First-principles data

cubic pyrochlore calcium pyrotantalate / DFT (PBEsol) / unit cell volume (Z = 8): 1130 Å³
CuInSn$_{2}$SiN$_{4}$ (Pm, #6) / r2SCAN+rVV10 / unit cell volume: 1300 Å³ / number of formula units Z: 8 / volume per atom: 18.06 Å³
α′-gallium(III) sulfide (Cc, #9) / PET-OMat-S (machine-learned potential) / unit cell volume: 458.3 Å³ / number of atoms in the cell: 20
Sr$_{3}$IrCu (Pmmn, #59) / DFT (r2SCAN) / unit cell volume (Z = 2): 304.1 Å³
AgZn$_{5}$C$_{3}$ (P1, #1) / DFT (r2SCAN) / unit cell volume: 971.3 Å³ / number of formula units Z: 8
CoRuAl$_{2}$ (P4/mmm, #123) / DFT (r2SCAN) / volume of the unit cell (Z = 1): 49.68 Å³
CaCuBO$_{3}$ (P2$_{1}$/m, #11) / r2SCAN+rVV10 / unit cell volume (12 atoms): 138.1 Å³
Ti$_{3}$TaGa$_{2}$C$_{2}$ (P3m1, #156) / DFT (PBEsol) / volume of the unit cell (8 atoms): 107.8 Å³
MgGeTe2 (R-3m) / DFT (r2SCAN) / unit-cell volume (hexagonal axes, Z = 3): 321.4 Å³ / volume per atom: 26.79 Å³
Mg$_{2}$ZnO$_{3}$ (C2/m, #12) / rigid-ion Morse (force field) / volume of the conventional unit cell (24 atoms): 224.8 Å³
KGa$_{5}$SnAsP$_{5}$ (P3m1, #156) / hybrid DFT (HSE06) / unit cell volume (Z = 1): 294.7 Å³ / volume per atom: 22.67 Å³
NaSrHg (Pnma, #62) / r2SCAN+rVV10 / unit-cell volume: 385.2 Å³ / number of formula units Z: 4 / volume per atom: 32.10 Å³
Al$_{5}$InN$_{6}$ (P4/mmm, #123) / DFT-LDA / volume of the unit cell: 107.8 Å³ / number of formula units Z: 1
Sn3N4 (I-43d) / DFT (PBE) / volume of the conventional unit cell (28 atoms): 425.3 Å³
Rh$_{3}$AgGa$_{2}$ (P2/m, #10) / SevenNet-l3i5 (machine-learned potential) / cell volume V: 88.56 Å³ / number of formula units Z: 1
PtAuAs2 (P-3m1) / WC / unit-cell volume: 76.33 Å³ / number of atoms in the cell: 4
WReO$_{6}$ (P4/mmm, #123) / PET-MAD-S 1.6 (machine-learned potential) / unit-cell volume: 107.3 Å³ / number of atoms in the cell: 8
MoCoSi$_{4}$ (R$\bar{3}$m, #166) / DFT (PBEsol) / volume of the conventional unit cell (hexagonal axes, Z = 3): 251.5 Å³ / volume per atom: 13.97 Å³
AgAlS$_{2}$ (silver aluminum sulfide) (P3m1, #156) / DFT (r2SCAN) / volume of the unit cell: 73.40 Å³ / number of atoms in the cell: 4 / volume per atom: 18.35 Å³
Hf$_{3}$Si$_{4}$C$_{7}$ (R3m, #160) / DFT (PBEsol) / unit cell volume (hexagonal axes, 42 atoms): 526.2 Å³
CsYSe$_{2}$ (P6$_{3}$/mmc, #194) / r2SCAN+rVV10 / unit cell volume: 255.0 Å³ / number of formula units Z: 2
GeHfO3 (R3m) / rSCAN / conventional cell volume (hexagonal axes): 210.4 Å³ / number of formula units Z: 3
ZrWO5 (Amm2) / DFT (PBE) / unit-cell volume (14 atoms): 204.0 Å³
NaInO2 (R-3m) / DFT (PBEsol) / conventional cell volume (hexagonal axes, 12 atoms): 182.6 Å³